{"formula": "Ruddlesden-Popper Zr2Ba3S7", "sg": "P42/mnm, #136", "xc": "r2SCAN+rVV10", "cell volume (Z = 4) [Å³]": 1276}
{"formula": "AlKO2", "sg": "Cmce, #64", "xc": "r²SCAN", "cell volume (32 atoms) [Å³]": 491.5, "volume per atom [Å³]": 15.36}
{"formula": "Ni8Au3", "sg": "C2/m", "xc": "PET-OMat-S (machine-learned potential)", "cell volume [Å³]": 280.4, "number of atoms in the cell": 22}
{"formula": "La2NiSnO6", "sg": "P21/c", "xc": "PBE", "cell volume [Å³]": 265.5, "number of formula units Z": 2, "volume per atom [Å³]": 13.27}
{"formula": "ordered Sn0.5Ge0.5N", "sg": "Ima2, #46", "xc": "MACE-MPA-0 (machine-learned potential)", "cell volume (16 atoms) [Å³]": 229.2}
{"formula": "Li2LuSbS4", "sg": "C2", "xc": "HSE06", "cell volume (Z = 2) [Å³]": 323.8}
{"formula": "Zr2In2CdS8", "sg": "C2221, #20", "xc": "r2SCAN+rVV10", "cell volume (52 atoms) [Å³]": 1223}
{"formula": "GdAgNa2Br6", "sg": "C2, #5", "xc": "r2SCAN+rVV10", "cell volume [Å³]": 591.4, "number of formula units Z": 2}
{"formula": "V2SrO4", "sg": "P21/c, #14", "xc": "r²SCAN", "cell volume (Z = 4) [Å³]": 314.2, "volume per atom [Å³]": 11.22}
{"formula": "MoTiPbO6", "sg": "P3, #143", "xc": "r²SCAN", "cell volume (Z = 1) [Å³]": 124.9, "volume per atom [Å³]": 13.88}
{"formula": "ordered PbTe0.1S0.1Se0.8", "sg": "P-1, #2", "xc": "HSE06", "cell volume [Å³]": 591.6, "number of atoms in the cell": 20}
{"formula": "HgCaBr2", "sg": "R-3m, #166", "xc": "r2SCAN+rVV10+SOC", "cell volume (hexagonal axes) [Å³]": 410.6, "number of atoms in the cell": 12}
{"formula": "Sc6CoZn5", "sg": "Immm", "xc": "r²SCAN", "cell volume [Å³]": 428.7, "number of atoms in the cell": 24}
{"formula": "CuRuO3", "sg": "R-3m", "xc": "r2SCAN+U", "cell volume (hexagonal axes, 60 atoms) [Å³]": 727.8}
{"formula": "HfLiF5", "sg": "C2/c, #15", "xc": "r²SCAN", "cell volume [Å³]": 414.4, "number of atoms in the cell": 28}
{"formula": "Ti4PdPt3Sn3Si", "sg": "R3m", "xc": "PBEsol", "cell volume (hexagonal axes, Z = 3) [Å³]": 670.7}